compound & space group & theory & remark & result \\
\hline
Ti$_{2}$V$_{2}$N$_{3}$ & C2/m & r2SCAN & - & single-crystal elastic constant C44 132 GPa; single-crystal elastic constant C55 70.7 GPa; single-crystal elastic constant C66 196 GPa; single-crystal elastic constant C15 46.7 GPa \\
Mg$_{9}$V$_{10}$O$_{24}$ & P$\bar{1}$ & r2SCAN+U & - & single-crystal elastic constant C44 58.0 GPa; single-crystal elastic constant C55 53.3 GPa; single-crystal elastic constant C66 83.6 GPa; single-crystal elastic constant C14 15.8 GPa; single-crystal elastic constant C15 0.3 GPa; single-crystal elastic constant C16 1.6 GPa \\
Mn2GaCr3Se8 & R-3m & r2SCAN & - & single-crystal elastic constant C11 117 GPa; single-crystal elastic constant C12 52.6 GPa; single-crystal elastic constant C13 45.7 GPa; single-crystal elastic constant C33 125 GPa; single-crystal elastic constant C44 25.9 GPa; single-crystal elastic constant C14 7.7 GPa \\
ZrCuZnSn & Pmmm & r2SCAN & - & single-crystal elastic constant C11 195 GPa; single-crystal elastic constant C12 68.9 GPa; single-crystal elastic constant C13 89.2 GPa; single-crystal elastic constant C22 165 GPa; single-crystal elastic constant C23 73.7 GPa; single-crystal elastic constant C33 194 GPa \\
AgRhF$_{6}$ & P2$_{1}$/c & r2SCAN & - & single-crystal elastic constant C44 3.2 GPa; single-crystal elastic constant C55 6.9 GPa; single-crystal elastic constant C66 37.8 GPa; single-crystal elastic constant C15 -3.1 GPa; single-crystal elastic constant C25 -3.9 GPa; single-crystal elastic constant C35 9.6 GPa \\
LiSbS$_{2}$ & C2/c & r2SCAN & - & single-crystal elastic constant C44 10.3 GPa; single-crystal elastic constant C55 26.8 GPa; single-crystal elastic constant C66 22.8 GPa; single-crystal elastic constant C15 2.1 GPa; single-crystal elastic constant C25 0.2 GPa; single-crystal elastic constant C35 12.8 GPa \\
MnAg2Au6 & C2/m & r2SCAN & - & single-crystal elastic constant C46 1.0 GPa \\
Ta12O29 & C2/m & r2SCAN & - & single-crystal elastic constant C46 0.4 GPa \\
Pd3In7 & Im-3m & r2SCAN & - & single-crystal elastic constant C11 156 GPa; single-crystal elastic constant C12 51.4 GPa; single-crystal elastic constant C44 39.2 GPa \\
KAg2PSeS3 & Cm & r2SCAN & - & single-crystal elastic constant C46 -1.3 GPa \\
RuPtGaAl & Pmmm & r2SCAN & - & single-crystal elastic constant C11 307 GPa; single-crystal elastic constant C12 171 GPa; single-crystal elastic constant C13 167 GPa; single-crystal elastic constant C22 368 GPa; single-crystal elastic constant C23 144 GPa; single-crystal elastic constant C33 344 GPa \\
C7H9NO2 & P-1 & r2SCAN+rVV10 & - & single-crystal elastic constant C44 6.0 GPa; single-crystal elastic constant C55 7.2 GPa; single-crystal elastic constant C66 11.3 GPa; single-crystal elastic constant C14 -0.9 GPa; single-crystal elastic constant C15 4.6 GPa; single-crystal elastic constant C16 -2.5 GPa \\
Ca$_{2}$MgMoN$_{4}$ & Pmn2$_{1}$ & r2SCAN & elastically unstable & single-crystal elastic constant C11 157 GPa; single-crystal elastic constant C12 78.7 GPa; single-crystal elastic constant C13 70.5 GPa; single-crystal elastic constant C22 176 GPa; single-crystal elastic constant C23 93.9 GPa; single-crystal elastic constant C33 104 GPa \\
Dion–Jacobson layered perovskite CsBiNb2O7 & - & r2SCAN & - & single-crystal elastic constant C11 81.0 GPa; single-crystal elastic constant C12 39.7 GPa; single-crystal elastic constant C13 38.0 GPa; single-crystal elastic constant C22 144 GPa; single-crystal elastic constant C23 33.4 GPa; single-crystal elastic constant C33 133 GPa \\
Ca$_{2}$Rh$_{2}$Ge & Fdd2 & r2SCAN & - & single-crystal elastic constant C11 113 GPa; single-crystal elastic constant C12 65.4 GPa; single-crystal elastic constant C13 51.0 GPa; single-crystal elastic constant C22 108 GPa; single-crystal elastic constant C23 52.8 GPa; single-crystal elastic constant C33 99.7 GPa \\
Ca$_{2}$HfZrSb$_{4}$ & P2/m & r2SCAN+rVV10 & - & single-crystal elastic constant C11 107 GPa; single-crystal elastic constant C12 30.9 GPa; single-crystal elastic constant C13 45.7 GPa; single-crystal elastic constant C22 107 GPa; single-crystal elastic constant C23 46.3 GPa; single-crystal elastic constant C33 93.4 GPa \\